First-principles data

crystal, symmetry, theory, result
LaNiF7, P312, r2SCAN+U, cell volume V (9 atoms) 146.9 Å³
CsO6ScSe2, "Pnma, no. 62", revPBE+D3, volume of the conventional unit cell 704.4 Å³; number of formula units Z 4
NiAs-type niobium monosulfide, "P6_3/mmc, no. 194", MACE-MPA-0 (machine-learned potential), unit cell volume 62.92 Å³; number of formula units Z 2
Y2Se3, Fddd, MACE-MPA-0 (machine-learned potential), unit cell volume 2371 Å³; number of formula units Z 16; volume per atom 29.63 Å³
C2GaSiZr4, "P-6m2, no. 187", r2SCAN-L, cell volume 132.8 Å³; number of formula units Z 1; volume per atom 16.60 Å³
GeSn7, P-43m, PET-OMAD-S (machine-learned potential), unit cell volume 265.5 Å³; number of formula units Z 1
Ag3PS4 (silver thiophosphate), "Pmn2_1, no. 31", r2SCAN, cell volume 340.9 Å³; number of atoms in the cell 16
NbNi2Sn, "Fm-3m, no. 225", LAK, unit cell volume (16 atoms) 244.9 Å³; volume per atom 15.31 Å³
Ga2AlB3N6, Amm2, PBE+D3(BJ), unit cell volume 278.1 Å³; number of atoms in the cell 24; volume per atom 11.59 Å³
chalcopyrite silver indium sulfide, "I-42d, no. 122", r2SCAN, unit-cell volume (16 atoms) 394.2 Å³
Ge4Sn, "R3m, no. 160", SCAN, unit cell volume (hexagonal axes) 759.6 Å³; number of formula units Z 6
β-gallium(III) selenide, "Cc, no. 9", r2SCAN, unit-cell volume 505.0 Å³; number of formula units Z 4; volume per atom 25.25 Å³
Fe4NbSc, "F-43m, no. 216", PBEsol, cell volume V (24 atoms) 312.7 Å³
AlN3Ti2, "P-3m1, no. 164", PBE, unit cell volume 55.56 Å³; number of atoms in the cell 6
AlB2-type yttrium diboride, "P6/mmm, no. 191", WC, cell volume V 35.45 Å³; number of atoms in the cell 3
CsGaS2, "R-3m, no. 166", PBEsol, "conventional cell volume (hexagonal axes, Z = 3) 278.9 Å³"